BaPdSn3 [I4mm] by PBEsol + spin-orbit coupling → a-axis resistivity at 300 K 18 uOhm cm, resistivity ρc at T = 300 K 27 uOhm cm